Computed values

Formula	Functional	Cell volume V (2 atoms) [Å³]	Volume per atom [Å³]
hcp Sc	PET-OMAD-S (machine-learned potential)	47.26	23.63